DFT results

## Sr2ScSb2 in Ibam
r2SCAN+rVV10 shifted to the HSE06 gap results
n(0): 3.19
optical permittivity ε_opt: 10.2
refractive index n (λ = 589 nm): 3.14
long-wavelength Δn: 0.347
double refraction for 589 nm light: 0.250
direct absorption edge (α = 1 μm⁻¹): 0.76 eV

## HgTbKBr6 in P-31c, #163
r2SCAN+rVV10 shifted to the HSE06 gap results
n(0): 1.88
optical permittivity ε_opt: 3.54
refractive index n (λ = 589 nm): 1.95
long-wavelength Δn: 0.034
double refraction for 589 nm light: 0.047
Abbe number (νd): 18

## CdAgCsF6 in Imma, #74
r2SCAN shifted to the HSE06 gap results
n(0): 1.64
optical permittivity ε_opt: 2.70
refractive index n (λ = 589 nm): 1.69
long-wavelength Δn: 0.242
double refraction for 589 nm light: 0.288
direct absorption edge (α = 1 μm⁻¹): 2.88 eV

## CrCeNa2F8 in P-1, #2
r2SCAN+U shifted to the HSE06 gap results
n(0): 1.48
optical permittivity ε_opt: 2.19
refractive index n (λ = 589 nm): 1.49
long-wavelength Δn: 0.062
double refraction for 589 nm light: 0.064
Abbe number (νd): 67